K3B3O4(OH)4·2H2O (Cmc21); r2SCAN; high-frequency dielectric constant: 2.32; ionic dielectric constant ε_ion: 3.94; refractive index: 1.52; optical anisotropy Δn: 0.044; sub-gap reflectivity R: 0.043; electronic part of the polarisability (αel): 17.4 Å³ per formula unit
SnTaF7 (P21/m); r2SCAN (remark: has imaginary modes); high-frequency dielectric constant: 2.91; refractive index: 1.71; optical anisotropy Δn: 0.023; sub-gap reflectivity R: 0.068; electronic part of the polarisability (αel): 11.5 Å³ per formula unit; largest ωLO among the polar modes: 685 cm⁻¹